## rhombohedral BaPd₂Sb (R3̄m)
HSE06 hybrid DFT results
ΔE_f: -0.96 eV/atom

## monoclinic Na₂In₂GeS₆ (Cc)
revPBE results
ΔE_f: -0.74 eV/atom

## Li4Ge4As3P (R3m)
HSE06 hybrid DFT results
ΔE_f: -0.33 eV/atom

## KCuTcCl6 (P-31c)
r2SCAN+rVV10 results
ΔE_f: -1.24 eV/atom

## monoclinic Mo₅P₃ (P2₁/m)
r2SCAN+rVV10 results
ΔE_f: -0.35 eV/atom

## monoclinic PbSnSSe (P2₁/m)
LAK results
remark: doubtful: it includes the strain energy of another functional's geometry
ΔE_f: -0.54 eV/atom

## Na2UNp2Se6 (C2/m)
r2SCAN+rVV10 results
ΔE_f: -1.66 eV/atom

## Y2Mo1.75Ti0.25O7 (I41/a), random alloy
r2SCAN+U results
ΔE_f: -3.05 eV/atom

## triclinic HfZr₆Zn₂ (P1̄)
r2SCAN meta-GGA results
ΔE_f: -0.04 eV/atom

## orthorhombic YZn₃Cu₂ (Cmmm)
DFT-LDA results
remark: doubtful: it includes the strain energy of another functional's geometry
ΔE_f: -0.28 eV/atom

## orthorhombic Li₄O(O₂) (Pnma)
r2SCAN meta-GGA results
ΔE_f: -1.64 eV/atom

## rhombohedral Li₃Ce₃HfSe₈ (R3̄m)
r2SCAN+rVV10 results
ΔE_f: -1.83 eV/atom

## monoclinic TiSn₂Se₆ (C2/m)
HSE06 hybrid DFT results
remark: doubtful: it includes the strain energy of another functional's geometry
ΔE_f: -0.63 eV/atom

## tetragonal Ni₂Rh₄GaAl (P4/mmm)
r2SCAN meta-GGA results
ΔE_f: -0.49 eV/atom

## orthorhombic Mg₂VRh₃ (Cmmm)
r2SCAN meta-GGA results
ΔE_f: -0.55 eV/atom

## monoclinic CsNaZnBr₄ (P2₁/m)
r2SCAN+rVV10 results
ΔE_f: -1.56 eV/atom

## TlBaBiTeO6 (P4/nmm)
r2SCAN meta-GGA results
ΔE_f: -1.61 eV/atom

## monoclinic BiRuTe (P2₁/c)
r2SCAN meta-GGA results
ΔE_f: -0.22 eV/atom

## trigonal Ti₂W₃C₂N₃ (P3m1)
HSE06 hybrid DFT results
ΔE_f: -0.65 eV/atom

## tetragonal Sr₄SnS₅ (I4/m)
PET-OMat-S (machine-learned potential) results
ΔE_f: -1.80 eV/atom

## ZnHf2O5 (Cmc21)
r2SCAN meta-GGA results
ΔE_f: -3.23 eV/atom

## D022 TaAl₃
r2SCAN meta-GGA results
ΔE_f: -0.37 eV/atom
measured: formation enthalpy -95.3 kJ/mol (298 K, Knudsen effusion mass spectrometry)

## Zn5Se4Te (P3m1)
SevenNet-l3i5 (machine-learned potential) results
ΔE_f: -0.64 eV/atom

## CsCl-type CsBr (Pm3̄m)
r2SCAN meta-GGA results
ΔE_f: -2.03 eV/atom
measured: formation enthalpy -395 kJ/mol, or -2.05 eV/atom (298 K)